First-principles data

r2SCAN + spin-orbit coupling gives monoclinic GaAlTe₃ in Cc, no. 9 (remark: The undoped crystal's own electrons and holes change the coefficient by 10 μV/K or more up to 10¹⁸ per cm³ at 900 K, and the second set's often at heavier doping and lower temperature too. Those values hang on the gap, and on giving electrons and holes the same relaxation time. r2SCAN usually makes a gap too narrow. HSE06 gives these bands a gap of 1.23 eV) an intrinsic Seebeck coefficient along the direction of highest electrical conductivity at 600 K of -159 μV K⁻¹, an intrinsic Seebeck coefficient along the direction of highest electrical conductivity at 900 K of -198 μV K⁻¹, an intrinsic Seebeck coefficient along the second most conductive axis at 600 K of -512 μV K⁻¹, an intrinsic Seebeck coefficient along the second most conductive axis at 900 K of -320 μV K⁻¹, a Seebeck coefficient α without doping (third most conductive axis, T = 600 K) of -333 μV K⁻¹ and a Seebeck coefficient α without doping (third most conductive axis, T = 900 K) of -263 μV K⁻¹.
r2SCAN + spin-orbit coupling gives tetragonal Sr₄As₂O in I4/mmm, no. 139 a thermoelectric power of the undoped crystal at 900 K of -472 μV K⁻¹.
r2SCAN + spin-orbit coupling predicts that ScIrSi in Pnma (remark: The undoped crystal's own electrons and holes change the coefficient by 10 μV/K or more up to 10²¹ per cm³ at 300 K, up to 10²¹ at 600 K and up to 10²¹ at 900 K, and the second set's often at heavier doping and lower temperature too. Those values, of which some even have their sign reversed, hang on the overlap, and on giving electrons and holes the same relaxation time. HSE06 gives these bands no gap) has an intrinsic a-axis thermopower at room temperature of -42 μV K⁻¹, an intrinsic a-axis thermopower at 600 K of -73 μV K⁻¹, an intrinsic a-axis thermopower at 900 K of -88 μV K⁻¹, a b-axis Seebeck coefficient αb (undoped, T = 300 K) of -16 μV K⁻¹, a b-axis Seebeck coefficient αb (undoped, T = 600 K) of -25 μV K⁻¹ and a b-axis Seebeck coefficient αb (undoped, T = 900 K) of -24 μV K⁻¹.
r2SCAN + spin-orbit coupling gives ZrSe2 in P63mc (remark: The undoped crystal's own electrons and holes change the coefficient by 10 μV/K or more up to 10¹⁸ per cm³ at 600 K and up to 10¹⁹ at 900 K, and the second set's often at heavier doping and lower temperature too. Those values hang on the gap, and on giving electrons and holes the same relaxation time. r2SCAN usually makes a gap too narrow. HSE06 gives these bands a gap of 0.92 eV) an intrinsic a-axis thermopower at 600 K of -107 μV K⁻¹, an intrinsic a-axis thermopower at 900 K of -105 μV K⁻¹, an undoped c-axis Seebeck coefficient at 600 K of 640 μV K⁻¹ and an undoped c-axis Seebeck coefficient at 900 K of 460 μV K⁻¹.